{"formula": "monoclinic Al7BN8", "sg": "Cm", "case": "C at an interstitial site (C_i), under the most favorable growth conditions for the defect", "xc": "r²SCAN with HSE06 band edges", "formation energy with Fermi level at valence band top (charge +4) [eV]": -3.52, "formation energy with Fermi level at valence band top (charge +3) [eV]": -1.77, "formation energy with Fermi level at valence band top (charge 0) [eV]": 4.21, "formation energy with Fermi level at valence band top (charge -1) [eV]": 7.78, "formation energy with Fermi level at valence band top (charge -2) [eV]": 11.70}
{"formula": "bromellite (beryllia)", "case": "B–F complex (B_Be–F_O)", "xc": "HSE06", "remark": "B_Be–F_O(-3) can rearrange into a lower defect; B_Be–F_O can rearrange into a lower defect", "binding energy (positive if they attract) (B_Be(-2) + F_O(-1) → B_Be–F_O(-3)) [eV]": 2.76}